Computed values

According to r²SCAN+rVV10 and r²SCAN, In2ZnTe3S (space group No. 1) (remark: signs depend on the cell's orientation) has a piezoelectric stress constant (e11) of 0.03 C/m², a piezoelectric stress constant (e12) of 0.00 C/m², a piezoelectric stress constant (e13) of 0.01 C/m², a piezoelectric stress constant (e14) of 0.12 C/m², a piezoelectric stress constant (e15) of 0.00 C/m² and a piezoelectric stress constant (e16) of 0.02 C/m².